When Hf₂Zr₂O in P4/mmm is calculated with the RPA on formation and cohesion (on r²SCAN's orbitals), the cohesive energy in the random-phase approximation is 6.54 eV per atom.
When tetragonal WSi₂ is calculated with the RPA on formation and cohesion (on r²SCAN's orbitals), the cohesive energy in the random-phase approximation is 6.07 eV per atom and the formation energy from exact exchange plus RPA correlation (EXX+RPA) is -0.29 eV per atom. In the lab, it shows a formation enthalpy of -91.8 kJ/mol.
We ran the RPA on formation and cohesion (on r²SCAN's orbitals) on Sr₄HfTiO₈ in P4/mbm and found that its cohesive energy in the random-phase approximation is 6.01 eV per atom.
When NaLi₂In₆ in Immm is calculated with the RPA on formation and cohesion (on r²SCAN's orbitals), the cohesive energy in the random-phase approximation is 2.25 eV per atom.